Simulation summary

leonardsenite (MgAlF5·2H2O) was studied in r²SCAN, where its isochoric specific heat at 298 K equals 1.15 J/(g K).

BaMgZnS3 (No. 63) was studied in r²SCAN, where its isochoric specific heat at 298 K equals 0.429 J/(g K).

Within r2SCAN+U, InGa2MoO6 (No. 15) is found to have an isochoric specific heat at 298 K of 0.420 J/(g K).

(CH6N3)(BF4) (No. 160) was studied in r2SCAN+rVV10, where its isochoric specific heat at 298 K equals 1.22 J/(g K).

Within r2SCAN+U, Ni3(AsO4)2 (No. 2) is found to have an isochoric specific heat at 298 K of 0.522 J/(g K).

BiF5 (No. 87) was studied in r2SCAN+rVV10, where its isochoric specific heat at 298 K equals 0.415 J/(g K).

BaMnSe2 (No. 14) was studied in r2SCAN+rVV10, where its isochoric specific heat at 298 K equals 0.275 J/(g K).

Within r2SCAN+rVV10, SrCaMgP2 (No. 36) is found to have an isochoric specific heat at 298 K of 0.533 J/(g K).

Li8PtO6 (R-3) was studied in r²SCAN, where its isochoric specific heat at 298 K equals 0.763 J/(g K).

Within r²SCAN, Ba3Ga3TaSi2O14 (No. 150) is found to have an isochoric specific heat at 298 K of 0.390 J/(g K).

Within r²SCAN, CrBON (No. 26) is found to have an isochoric specific heat at 298 K of 0.635 J/(g K).

Within r²SCAN, Sr2NbN3 (No. 15) is found to have an isochoric specific heat at 298 K of 0.391 J/(g K).

Ti6O11(OH)2 (No. 12) was studied in r²SCAN, where its isochoric specific heat at 298 K equals 0.731 J/(g K).

Gd(SO4)F (No. 62) was studied in r²SCAN, where its isochoric specific heat at 298 K equals 0.443 J/(g K).

Within r2SCAN+rVV10, C4H14Cl4HgN2 (No. 14) is found to have an isochoric specific heat at 298 K of 0.604 J/(g K).

Within r²SCAN, AgCO2 (No. 14) is found to have an isochoric specific heat at 298 K of 0.438 J/(g K).